First-principles data

We ran HSE06 on ZnV (P2_1/m, no. 11) and found that its unit cell volume is 54.21 Å³ and its number of atoms in the cell is 4. We ran r2SCAN on LiMgPdSn-type CoFeCrGe and found that its unit cell volume (16 atoms) is 182.7 Å³. We ran SevenNet-l3i5 (machine-learned potential) on Ga2MoTi3 (Cmmm, no. 65) and found that its cell volume V is 189.7 Å³ and its number of formula units Z is 2. When Ni4YKAs4 (P4/mmm, no. 123) is calculated with r2SCAN, the unit-cell volume (10 atoms) is 180.5 Å³ and the volume per atom is 18.05 Å³. We ran PBEsol on GaCoS (Pmn2_1, no. 31) and found that its unit-cell volume (6 atoms) is 82.94 Å³ and its volume per atom is 13.82 Å³. When FeAsSe (P2_1, no. 4) is calculated with r2SCAN, the cell volume V (12 atoms) is 189.0 Å³. We ran PBEsol on CoFeHf2 (P4/mmm, no. 123) and found that its conventional cell volume is 59.66 Å³ and its number of atoms in the cell is 4. When NbHfSe2Te2 (Cm, no. 8) is calculated with rVV10, the unit cell volume is 322.4 Å³ and the number of formula units Z is 2. We ran r2SCAN on K3CuAg2C6 (C2/m) and found that its unit-cell volume (24 atoms) is 561.1 Å³. We ran r2SCAN on AgCaAs (P4/nmm, no. 129) and found that its volume of the unit cell is 131.4 Å³ and its number of formula units Z is 2. When SnFeCsS3 (Fmm2, no. 42) is calculated with r2SCAN, the cell volume (Z = 8) is 1369 Å³. When Mg4Se2IBr3 (Cm, no. 8) is calculated with PET-OMAD-S+D3(BJ) (machine-learned potential), the cell volume V is 470.9 Å³, the number of formula units Z is 2 and the volume per atom is 23.55 Å³. We ran r2SCAN on ZrCs2Ge3O9 (P6_3/m, no. 176) and found that its unit cell volume is 505.2 Å³, its number of atoms in the cell is 30 and its volume per atom is 16.84 Å³. When Al5N3PAs (Imm2, no. 44) is calculated with r2SCAN, the cell volume V is 280.9 Å³ and the number of formula units Z is 2. When V3Cu2 (I4/mmm) is calculated with r2SCAN+SOC, the conventional cell volume is 125.4 Å³, the number of atoms in the cell is 10 and the volume per atom is 12.54 Å³. When MgFeMnV (P4/nmm, no. 129) is calculated with PET-OMat-S (machine-learned potential), the cell volume V is 111.6 Å³, the number of atoms in the cell is 8 and the volume per atom is 13.96 Å³. When Rh2PrB2C (I4/mmm, no. 139) is calculated with r2SCAN, the cell volume (12 atoms) is 153.4 Å³. We ran LDA on Ti8Co3Ag (P4/mmm) (remark: doubtful) and found that its volume of the conventional unit cell (12 atoms) is 167.7 Å³ and its volume per atom is 13.97 Å³. We ran HISS on VTa4NbC6 (P-3m1) and found that its volume of the unit cell is 126.6 Å³ and its number of atoms in the cell is 12. When Re2MoSe4 (P1, no. 1) is calculated with PBEsol, the volume of the unit cell is 289.6 Å³ and the number of formula units Z is 2. We ran MACE-MPA-0 (machine-learned potential) on NiCoRu2 (R-3m, no. 166) and found that its unit cell volume (hexagonal axes, 12 atoms) is 151.0 Å³. We ran r2SCAN on PbIn3AuK (Cmcm, no. 63) and found that its unit cell volume (Z = 4) is 648.7 Å³. When cubic potassium hexafluorosilicate is calculated with LDA, the unit cell volume is 476.8 Å³, the number of formula units Z is 4 and the volume per atom is 13.25 Å³. We ran r2SCAN on CuScSrTe3 (Cmcm, no. 63) and found that its unit cell volume is 675.3 Å³ and its number of formula units Z is 4.